Calculated properties

## LiLu2Te3 (C2/m, #12)
r2SCAN+rVV10 results
cell volume (24 atoms): 647.3 Å³